When Rb6CaBr8 in R-3 is calculated with r2SCAN+rVV10, the volume per atom is 37.3 Å3/atom.
We ran Meep, on PBEsol on TiVN2 in R-3m (gap: HSE06) and found that its two-pitch best-focus delta of the mask is 5.2 nm and its dense L/S contrast of the mask is 96.7 %.
When Ca3AuN in Pm-3m is calculated with DFT-r2SCAN, the scattering efficiency per unit path length and solid angle of the strongest Raman peak is 0 ×10⁻⁹ per cm per sr and the Raman scattering efficiency integrated over the whole spectrum is 0 ×10⁻⁹ per cm per sr.
We ran DFT-r2SCAN on Ca2Pt4AgGe3 in P-4m2 and found that its width of the energy range where the principal components of Re ε differ in sign is 0.00 eV and its mean ε2 over 800–2500 nm (interband only, no Drude term) is 33.
When an IrO2(110) contact to monolayer PtS2 is calculated with r2SCAN+rVV10, the energy per unit area to separate the interface into unrelaxed slabs is 0.470 J/m2, the equilibrium interlayer distance d_eq is 2.202 Å, the contact work function is 5.980 eV and the sheet-induced vacuum level shift is -0.239 eV.
We ran DFT-r2SCAN on CaGe2NbO7 in C2 and found that its O 2p orbital occupancy per atom is 5.0 and its occupied O 2p band center relative to the valence band maximum is -5.64 eV.
We ran r2SCAN+rVV10 on Cs5HgBi2 in C2/c and found that its principal component of the electric field gradient at the bismuth site is 52.4 ×10²¹ V/m², its asymmetry parameter of the electric field gradient at Bi is 0.22, its absolute value of the nuclear quadrupole coupling constant of bismuth is 535 MHz and its highest nuclear quadrupole resonance frequency of bismuth is 88.7 MHz.
We ran derived from first-order quasi-harmonic phonons in HSE06 (with r2SCAN's k-mesh correction) on CuAlTe2 in I-42d and found that its mean linear CTE mismatch with 17 × 10⁻⁶/K at room temperature (HSE06) is 7.27 ×10⁻⁶ K⁻¹.
We ran DFT-r2SCAN on molybdic oxide (MoO3) in P63/m (at 600 K) and found that its median mean free path Λ of thermal energy carriers is 7.6 nm, its median phonon group velocity (heat-carrying modes) is 2.7 km/s and its median lifetime of heat-carrying phonons is 3.1 ps.
When MgH2P2O7 in C2/c is calculated with DFT-r2SCAN, the energy above hull (E_hull) is 0.0 meV per atom, the cohesion energy is 4.99 eV atom⁻¹ and the ρ_calc is 2.75 g cm⁻³.
When NbCuAuZn in P4mm is calculated with DFT-r2SCAN, the absolute value of the nuclear quadrupole coupling constant of copper is 1.70 MHz, the highest nuclear quadrupole resonance frequency of copper is 0.852 MHz, the principal component of the electric field gradient at the zinc site is -0.87 ×10²¹ V/m², the asymmetry parameter of the electric field gradient at Zn is 0.00, the absolute value of the nuclear quadrupole coupling constant of zinc is 2.57 MHz and the highest nuclear quadrupole resonance frequency of zinc is 0.770 MHz.
We ran r2SCAN+rVV10 with HSE06 band edges on V_S in antimony thiophosphate (SbPS4) in P-1 (site 2i at 0.2 0.87 0.75) (remark: further charges may be stable) and found that its (2+/0) transition level above the valence band is 0.63 eV, its (2+/0) transition level below the conduction band is 2.12 eV, its (0/-) acceptor level above the valence band is 2.08 eV, its (0/-) acceptor level below the conduction band is 0.66 eV, its (-/2-) double acceptor level above the valence band is 2.49 eV and its (-/2-) double acceptor level below the conduction band is 0.26 eV.